Simulation summary

At the r²SCAN level, HfNbO₄ (No. 14) shows a states at Fermi level with spin-orbit coupling of 0.11 per eV per atom and a cohesive energy with spin-orbit coupling of 7.16 eV/atom. According to MEAM (force field), MnFe₆Co (No. 123) has a lowest optical phonon at the zone centre (negative if imaginary) of 88.75 cm⁻¹. At the r2SCAN+rVV10 level, C₂₈H₂₈CoN₂O₁₂ (No. 2) shows an electron effective mass of 9.90 m_e. At the r2SCAN + spin-orbit coupling level, La2Co2P2N (C2/m) shows an orbital moments (spins along b, N) of 0.003 μB. At the r2SCAN+rVV10 level, an alpha-HfNBr(0 0 1) slab (outermost layer Br, subsurface Hf, from the bulk band edges) shows a surface electron affinity of 3.9 eV. At the r2SCAN+U level, RaY₂NiO₅ (No. 71) shows a quadrupole coupling size (Ni) of 50.0 MHz and a highest NQR line (Ni) of 25.0 MHz. According to r2SCAN+rVV10 with HSE06 band edges, a MgAl₂O₄(100) (Fd3̄m)/BaSnO₃(100) (Pm3̄m) stack has a valence offset (film less substrate) of 0.127 eV and a conduction offset (film less substrate) of 4.81 eV. At the r2SCAN+rVV10 level, Mg₄MnSe₅ (No. 82) (absolute temperature 300 K) shows a frequency below which heat is carried (50%) of 41 cm-1 and a frequency below which heat is carried (90%) of 93 cm-1. At the r2SCAN+rVV10 level, BaPt₂BiSb (No. 11) shows a mean Bader charge (Ba) of 1.31 e, a mean Bader charge (Pt) of -0.97 e, a mean Bader charge (Bi) of 0.32 e and a mean Bader charge (Sb) of 0.32 e. According to r2SCAN+SOC, a TaRu₃Si₂(1 0 1) slab (No. 123) (11.1 Å thick film) has a density of states within about 0.2 eV of the Fermi level of 0.464 states/eV per atom. At the r²SCAN level, YCoZn (No. 12) shows an electrons per atom (filled shells, Y 4d) of 2.4, a band centre from the Fermi level (filled shells, Y 4d) of -2.07 eV, an electrons per atom (filled shells, Co 3d) of 7.9, a band centre from the Fermi level (filled shells, Co 3d) of -1.97 eV, an electrons per atom (filled shells, Zn 3d) of 9.9 and a band centre from the Fermi level (filled shells, Zn 3d) of -7.32 eV. At the r²SCAN level, UMnB₄ (No. 55) shows a formation energy of -0.6 eV/atom.